First-principles data

| compound | symmetry | theory | opposite-spin valence band edge below the VBM [eV] | E_CBM(opposite spin) − E_CBM [eV] |
|---|---|---|---|---|
| Na3EuTi2Nb2O12 | P1 | r²SCAN | 0.16 | 2.16 |
| triclinic Li₃Cr₂(PO₄)₂F₂ | P1̄, triclinic | r²SCAN+U | 3.00 | 0.78 |
| Np(BH4)4 | P42/nmc | r²SCAN+rVV10 | 1.26 | 0.94 |
| CaMgNiF6 | P-31c | r²SCAN+U | 0.15 | 0.81 |
| trigonal Cs₃Na₂PuCl₉ (cesium sodium plutonium chloride) | P3̄m1, trigonal | r²SCAN+U | 0.00 | 1.10 |
| orthorhombic Fr₂Rh₃S₄ (francium rhodium sulfide) | Fmmm, orthorhombic | r²SCAN+rVV10 | 0.74 | 1.16 |
| triclinic MgCoSn₂V₃(PO₄)₆ | P1, triclinic | r²SCAN+U | 1.15 | 1.00 |
| Ag3MnO4 | C2/c | r²SCAN+U | 0.32 | 0.48 |
| orthorhombic Cr₂Se₂BrCl | Pmm2, orthorhombic | r²SCAN+rVV10 | 0.04 | 1.42 |
| triclinic NiTe₄O₁₂ | P1, triclinic | r²SCAN+U | 0.01 | 0.02 |
| monoclinic SrCr₃O(PO₄)₃ | P2₁/m, monoclinic | r²SCAN+U | 0.54 | 0.00 |
| trigonal BaMnUO₆ (barium manganese uranium oxide) | P312, trigonal | r²SCAN+U | 0.07 | 0.12 |
| triclinic ScAlV₂O₆ (scandium aluminum vanadium oxide) | P1, triclinic | r²SCAN+U | 2.41 | 0.95 |
| Ba2GaWO6 | R-3m | r²SCAN+U | 2.43 | 0.40 |
| monoclinic K₃Ce₂USe₆ (potassium cerium uranium selenide) | C2/m, monoclinic | r²SCAN+rVV10 | 2.09 | 0.27 |
| triclinic Np₂I₈Br | P1, triclinic | r²SCAN+rVV10 | 0.22 | 0.36 |
| trigonal Rb₃Li₂VF₈ (rubidium lithium vanadium fluoride) | P3̄m1, trigonal | r²SCAN+U | 1.54 | 1.25 |
| triclinic Li₂Mn₃F₈ (lithium manganese fluoride) | P1̄, triclinic | r²SCAN+U | 0.24 | 0.37 |
| monoclinic CaNi₂PaO₆ (calcium nickel protactinium oxide) | P2₁, monoclinic | r²SCAN+U | 0.12 | 1.33 |
| cubic Cs₂MnPdBr₆ (cesium manganese palladium bromide) | Fm3̄m, cubic | r²SCAN+U+rVV10 | 0.33 | 3.23 |
| tetragonal Mg₃₀ZnCoO₃₂ (magnesium zinc cobalt oxide) | P4/mmm, tetragonal | r²SCAN+U | 0.27 | 1.03 |
| tetragonal ScCrTaO₆ (scandium chromium tantalum oxide) | P4₂nm, tetragonal | r²SCAN+U | 0.19 | 1.76 |
| monoclinic Cs₃NbBr₇ (cesium niobium bromide) | Cm, monoclinic | r²SCAN+rVV10 | 1.45 | 0.48 |
| triclinic V₂OF₅ | P1, triclinic | r²SCAN+U | 0.01 | 0.26 |